| crystal | symmetry | functional | result |
|---|---|---|---|
| Ho₂NiGe₆ | No. 38 | DFT (r2SCAN) | ρλ along the worst axis 60.0 ×10⁻¹⁶ Ω m² |
| Ti₃CTe₃ | No. 11 | r2SCAN+rVV10 | ρλ along the worst axis 337 ×10⁻¹⁶ Ω m² |
| CePtAl₅ | No. 123 | DFT (r2SCAN) | ρλ along the worst axis 86.7 ×10⁻¹⁶ Ω m² |
| CeCm5N6 | C2/m | DFT (r2SCAN) | ρλ along the worst axis 268 ×10⁻¹⁶ Ω m² |
| Sc₃Pd₄Cd | No. 166 | DFT (r2SCAN) | ρλ along the worst axis 10.8 ×10⁻¹⁶ Ω m² |
| ZrMnGe₂ | No. 129 | DFT (r2SCAN) | ρλ along the worst axis 34.0 ×10⁻¹⁶ Ω m² |
| LaNi2Zn10 | Fmmm | DFT (r2SCAN) | ρλ along the worst axis 16.0 ×10⁻¹⁶ Ω m² |
| MnCuAu₂ | No. 139 | DFT (r2SCAN) | ρλ along the worst axis 11.6 ×10⁻¹⁶ Ω m² |
| Y₂Pd | No. 139 | DFT (r2SCAN) | ρλ along the worst axis 17.1 ×10⁻¹⁶ Ω m²; current spin polarization 2 % |
| CsNb₆S₈ | No. 147 | DFT (r2SCAN) | ρλ along the worst axis 958 ×10⁻¹⁶ Ω m² |
| CrIrP | No. 62 | DFT (r2SCAN) | ρλ along the worst axis 928 ×10⁻¹⁶ Ω m² |
| LaTiRh | No. 129 | DFT (r2SCAN) | ρλ along the worst axis 11.4 ×10⁻¹⁶ Ω m² |
| Sc2Zn7 | Cmcm | DFT (r2SCAN) | ρλ along the worst axis 27.2 ×10⁻¹⁶ Ω m² |
| ZrZn₂Al₅ | No. 139 | DFT (r2SCAN) | ρλ along the worst axis 15.7 ×10⁻¹⁶ Ω m² |
| Ba₂Zn₄Ga₃Ge | No. 115 | DFT (r2SCAN) | ρλ along the worst axis 30.8 ×10⁻¹⁶ Ω m² |
| Cu₂Al | No. 139 | DFT (r2SCAN) | ρλ along the worst axis 13.1 ×10⁻¹⁶ Ω m² |
| La₂CoPd₃Ge₄ | No. 99 | DFT (r2SCAN) | ρλ along the worst axis 41.5 ×10⁻¹⁶ Ω m² |
| Sc8C3OS3 | R-3m | DFT (r2SCAN) | ρλ along the worst axis 35.2 ×10⁻¹⁶ Ω m² |
| ScTi₂N | No. 65 | DFT (r2SCAN) | ρλ along the worst axis 13.6 ×10⁻¹⁶ Ω m² |
| ScIn₂Sn | No. 123 | DFT (r2SCAN) | ρλ along the worst axis 12.7 ×10⁻¹⁶ Ω m² |
| Rh₂Ga₉ | No. 7 | DFT (r2SCAN) | ρλ along the worst axis 40.1 ×10⁻¹⁶ Ω m² |
| MgPd₇Te₂ | No. 139 | DFT (r2SCAN) | ρλ along the worst axis 21.9 ×10⁻¹⁶ Ω m² |
| Ca₂Zn₅In | No. 63 | DFT (r2SCAN) | ρλ along the worst axis 27.0 ×10⁻¹⁶ Ω m² |
| Sc₄CoPt₂ | No. 166 | DFT (r2SCAN) | ρλ along the worst axis 20.1 ×10⁻¹⁶ Ω m² |